First-principles data

| Formula | Space group | Method | Result |
|---|---|---|---|
| monoclinic In1 O9 P3 | Cc, #9 | DFT-r2SCAN | largest Pockels coefficient 0.99 pm/V; largest n3r 4.04 pm/V; largest n3r over the permittivity along the field 0.76 pm/V |
| cubic Co1 S1 Sb1 | P2<sub>1</sub>3, #198 | DFT-r2SCAN | largest Pockels coefficient 0.67 pm/V; largest n3r 63.1 pm/V; largest n3r over the permittivity along the field 2.36 pm/V; refractive index 4.55 |
| CdZnSe2 | R3m | r2SCAN and r2SCAN+rVV10 | largest Pockels coefficient 4.24 pm/V; largest n3r 72.2 pm/V; largest n3r over the permittivity along the field 7.50 pm/V |
| tetragonal Se1 Te1 Zn2 | P-4m2, #115 | r2SCAN and r2SCAN+rVV10 | largest Pockels coefficient 3.21 pm/V; largest n3r 61.7 pm/V; largest n3r over the permittivity along the field 6.16 pm/V |
| stannite CuZn2InS4 | I-42m | DFT-r2SCAN | largest Pockels coefficient 1.80 pm/V; largest n3r 30.6 pm/V; largest n3r over the permittivity along the field 3.13 pm/V |
| tetragonal barium sulfide (BaS<sub>3</sub>) | P-42<sub>1</sub>m, #113 | r2SCAN and r2SCAN+rVV10 | largest Pockels coefficient 0.90 pm/V; largest n3r 11.8 pm/V; largest n3r over the permittivity along the field 1.07 pm/V |
| tetragonal K3 Nb1 O8 | I-42m, #121 | DFT-r2SCAN | largest Pockels coefficient 3.13 pm/V; largest n3r 13.6 pm/V; largest n3r over the permittivity along the field 0.78 pm/V |
| orthorhombic Ag2 Ge1 S4 Si1 | Pmn2<sub>1</sub>, #31 | DFT-r2SCAN | largest Pockels coefficient 9.80 pm/V; largest n3r 218 pm/V; largest n3r over the permittivity along the field 6.08 pm/V |